Formula & Symmetry & Case & Functional & Remark & Result \\
\hline
Na$_2$SiSeO$_6$ & #146 & (11$\bar{2}$0)-plane biaxial strain: +2.25% & DFT (r2SCAN) & - & lowest zone-centre optic mode frequency (negative when imaginary) 185.0 cm-1; direction-averaged optical dielectric constant 3.047; directionally averaged long-wavelength refractive index 1.746 \\
Ga3AlO6 & P-1 & Cl on O's site, site 2i at 0.23 0.33 0.39 & hybrid DFT (HSE06) & - & trap level E$_t$ − E$_v$ (+1/0) 4.59 eV; trap depth E$_c$ − E$_t$ (+1/0) 0.04 eV \\
Zr$_3$Sn$_2$Se$_8$ & #12 & Sn-on-Se antisite defect, 4i site at (0.11, 0, 0.4), under the growth conditions most favorable for the defect & r2SCAN+rVV10 with HSE06 band edges & further charges may be stable & formation energy (charge -2, Fermi level at VBM) 3.58 eV \\
SrSnO$_3$ & #74 & (100)-plane biaxial strain: -2% & hybrid DFT (HSE06) & - & absorption edge at α = 10 μm⁻¹ 5.291 eV; 589 nm reflectivity 9.279 %; index of refraction at 589 nm 1.876; imaginary refractive index (589 nm) 0.000; index of refraction at 193 nm 2.076; imaginary refractive index (193 nm) 0.223 \\
YFeCd5 & P4/mmm & - & hybrid DFT (HSE06) & not the ground state; doubtful: the run may have ended in a false, metastable or unconverged electronic or spin state & electronic density of states near the Fermi level (within about 0.4 eV) 0.487 states/eV per atom; max. atomic spin moment m$_s$ 3.317 μB \\
TlSr(CO$_3$)$_2$ & #15 & - & DFT (r2SCAN) & - & real part of the dielectric function at 633 nm 2.3; imaginary permittivity ε″ at 633 nm 1.7 \\
RuAl(110) coating on Ta-terminated tungsten carbide-type TaN(10$\bar{1}$2) & - & - & r2SCAN+rVV10 & - & film–substrate separation 2.01 Å \\
ZrZnGa$_2$ & #123 & - & DFT (r2SCAN) & - & cell volume per atom 16.5 Å3/atom \\
Nb$_7$Zn$_6$ & #166 & - & DFT (r2SCAN) & - & electric field gradient V$_{zz}$ at Zn -3.15 ×10²¹ V/m²; Zn quadrupolar asymmetry parameter η$_Q$ 0.41; Zn NQCC (absolute value) 9.28 MHz; highest pure quadrupole resonance frequency of zinc 2.70 MHz \\
Cs2TlYF6 & Fm-3m & - & DFT (r2SCAN) & - & cell volume per atom 22.4 Å3/atom \\
Li$_2$LaTa$_2$O$_7$ & #139 & - & DFT (r2SCAN) & - & average Bader charge of Li 0.91 e; average Bader charge of La 2.13 e; average Bader charge of Ta 2.83 e; average Bader charge of O -1.37 e \\
Mn$_2$Mo$_3$O$_8$ & #186 & - & BEEF-vdW & - & theoretical E$_{gap}$ 0.94 eV \\
CeNi$_9$In$_2$ & #127 & - & DFT (r2SCAN) & - & logarithmic volume derivative of the magnetic moment 2.20; bulk modulus 156 GPa \\
BaSr3Ir & P21 & (100) surface, ending in 2 Sr over Ir & r2SCAN+rVV10 & - & direction-averaged surface stress (tensile positive) 0.3 N/m \\
LiEu4B3N6 & Im-3m & - & DFT (r2SCAN) & - & interband ε$_2$ at 3 eV 0.61; interband ε$_2$ at 5 eV 3.6 \\
MgGa$_2$GeN$_4$ & #121 & -1% [001] uniaxial strain & DFT (PBEsol) & - & theoretical minimum direct band gap 2.098 eV \\
C$_{12}$H$_{24}$CuN$_{10}$O$_8$ & #2 & - & r2SCAN+rVV10 shifted to the HSE06 gap & - & static index of refraction (electronic only) 1.66; high-frequency relative permittivity 2.75; index of refraction at 589 nm 1.68; Δn(λ → ∞) 0.346; double refraction for 589 nm light 0.375; Abbe value 39 \\
TaCO$_4$ & #14 & - & DFT (r2SCAN) & - & cell volume per atom 13.0 Å3/atom \\
ZrTiSi$_2$ & #31 & - & DFT (r2SCAN) & - & worst-axis resistivity scaling figure of merit ρ$_0$ × λ 34.4 ×10⁻¹⁶ Ω m² \\
Sr$_5$Sn$_2$Bi & #140 & - & DFT (r2SCAN) & - & average Bader charge of Sr 1.28 e; average Bader charge of Sn -1.94 e; average Bader charge of Bi -2.16 e \\
BaPdPtGa$_2$ & #129 & - & DFT (r2SCAN) & - & average Bader charge of Ba 1.29 e; average Bader charge of Pd -0.71 e; average Bader charge of Pt -1.33 e; average Bader charge of Ga 0.37 e \\
Li$_2$PaUN$_4$ & #119 & - & DFT (r2SCAN) & - & unsigned on-site spin magnetic moment (U, w/ SOC) 0.83 μB; total spin magnetization with SOC 0.92 μB per formula unit \\
wurtzite BP & #186 & Te at the P position, substituted fraction x = 1/18 & DFT (r2SCAN) & - & a-axis lattice constant 3.223 Å; c lattice constant 5.310 Å; doped-site bond distance d$_{avg}$, averaged over the 4 nearest neighbours 2.188 Å; per-atom volume change ΔV/V$_0$ 2.620 % \\
(CH$_3$NH$_3$)$_2$AgRuCl$_6$ & #2 & - & r2SCAN+rVV10 & - & cell volume per atom 12.1 Å3/atom \\